tetragonal IrMoPt8 (space group P4/m, no. 83)
functional: LDA
remark: doubtful: it includes the strain energy of another functional's geometry
E_form: -0.14 eV atom⁻¹